r2SCAN predicts that Nb2SrBa3O9 in P63/m has an electron eff. mass (ab plane) of 3.1 m0 and a me* along c of 2.2 m0.
r2SCAN+rVV10 gives AuK5O2I2 in Pbam a me* along c of 0.45 m0, a me* along b of 0.87 m0 and an electron effective mass along the a axis of 2.1 m0.